## Pr2Rh3Ge (space group R-3m)
DFT (r2SCAN) results
elastic constant (C11): 217 GPa
elastic constant (C12): 73.4 GPa
elastic constant (C13): 100 GPa
elastic constant (C33): 256 GPa
elastic constant (C44): 20.4 GPa
elastic constant (C14): -0.2 GPa

## Pu5S6 (space group C2/m)
DFT (r2SCAN) results
sizes of spin moments (with spin-orbit coupling, Pu): 4.76 μB
net spin moment (with spin-orbit coupling): 26.92 μB per formula unit

## Rh4Zn3Sn (space group I4/mmm, no. 139)
DFT (r2SCAN) results
volume: 14.1 Å³ per atom

## Mn3RhTe8 (space group R-3m, no. 166)
r²SCAN+rVV10 results
mean Bader charge (Mn): 0.83 e
mean Bader charge (Rh): -0.14 e
mean Bader charge (Te): -0.29 e

## K3Cu2CoF9 (space group P4/mmm, no. 123)
r²SCAN+U results
site moments (Cu): -0.76 μB
site moments (Co): 2.62 μB

## NaLiPd2F6 (space group R3, no. 146)
DFT (r2SCAN) results
energy above hull: 31 meV/atom
cohesive energy: 3.67 eV/atom
density: 4.67 g/cm³

## MgTaCo2 (space group Fm-3m, no. 225), constrained to the MgZrCo2 lattice
LAK results
density of states within about 0.2 eV of the Fermi level: 0.896 states/eV per atom
mean Fermi velocity: 2.614 10⁵ m/s
spin polarisation near the Fermi level: -28.42 %
largest spin moment on one atom: 1.286 μB

## delafossite AgAlO2 (space group R-3m, no. 166), Ti on the Al site
r²SCAN with HSE06 band edges results
remark: further charges may be stable
zero phonon line (hole capture at charge 0): 2.13 eV
relaxation energy (hole capture at charge 0): 0.40 eV
mean phonon energy (hole capture at charge 0): 77 meV
lower bound on the Huang Rhys factor (hole capture at charge 0): 5.1
classical barrier to nonradiative capture (hole capture at charge 0): 1.89 eV
emission peak if radiative (hole capture at charge 0): 1.73 eV